Simulation summary

According to r2SCAN, Sc6InAs2Te3 [C2/m, No. 12] has a principal component of the electric field gradient at the indium site of 8.96 ×10²¹ V/m², a η_Q(In) of 0.46, an absolute value of eQV_zz/h at the indium nucleus of 167 MHz, a frequency of the uppermost In NQR line of 27.4 MHz, a principal component of the electric field gradient at the arsenic site of 0.69 ×10²¹ V/m² and a η_Q(As) of 0.97.

According to r²SCAN+rVV10, BaSrMgAsP [Cmc2_1, No. 36] has a principal component of the electric field gradient at the arsenic site of -5.22 ×10²¹ V/m², a η_Q(As) of 0.20, an absolute value of eQV_zz/h at the arsenic nucleus of 39.2 MHz, a frequency of the uppermost As NQR line of 19.7 MHz, a principal component of the electric field gradient at the phosphorus site of 2.79 ×10²¹ V/m² and a η_Q(P) of 0.66.

According to r2SCAN, BaMg2Au2Ga2 [R-3m, No. 166] has a principal component of the electric field gradient at the barium site of -6.33 ×10²¹ V/m², a η_Q(Ba) of 0.00, an absolute value of eQV_zz/h at the barium nucleus of 36.1 MHz, a frequency of the uppermost Ba NQR line of 18.1 MHz, a principal component of the electric field gradient at the magnesium site of 0.32 ×10²¹ V/m² and a η_Q(Mg) of 0.00.

According to r²SCAN+U, Cs2Co3F8 [C2/m, No. 12] has a principal component of the electric field gradient at the cesium site of -16.1 ×10²¹ V/m², a η_Q(Cs) of 0.39, an absolute value of eQV_zz/h at the cesium nucleus of 1.33 MHz and a frequency of the uppermost Cs NQR line of 0.281 MHz.

At the r2SCAN level, Ni2RhPdSi2 [P4mm] shows a principal component of the electric field gradient at the palladium site of -5.45 ×10²¹ V/m², a η_Q(Pd) of 0.00, an absolute value of eQV_zz/h at the palladium nucleus of 87.0 MHz and a frequency of the uppermost Pd NQR line of 26.1 MHz.

At the r²SCAN+rVV10 level, RbPuGeSe4 [P-1] shows a principal component of the electric field gradient at the rubidium site of 2.39 ×10²¹ V/m², a η_Q(Rb) of 0.23, an absolute value of eQV_zz/h at the rubidium nucleus of 7.72 MHz, a frequency of the uppermost Rb NQR line of 3.89 MHz, a principal component of the electric field gradient at the germanium site of -2.40 ×10²¹ V/m² and a η_Q(Ge) of 0.56.

At the r2SCAN level, La5Ru2Ir [I4/mcm, No. 140] shows a principal component of the electric field gradient at the ruthenium site of -7.89 ×10²¹ V/m², a η_Q(Ru) of 0.21, an absolute value of eQV_zz/h at the ruthenium nucleus of 87.7 MHz and a frequency of the uppermost Ru NQR line of 26.1 MHz.

At the r2SCAN level, MgCu4In [F-43m, No. 216] shows a principal component of the electric field gradient at the magnesium site of 0.00 ×10²¹ V/m², a principal component of the electric field gradient at the copper site of -6.40 ×10²¹ V/m², a η_Q(Cu) of 0.00, an absolute value of eQV_zz/h at the copper nucleus of 34.0 MHz, a frequency of the uppermost Cu NQR line of 17.0 MHz and a principal component of the electric field gradient at the indium site of 0.00 ×10²¹ V/m².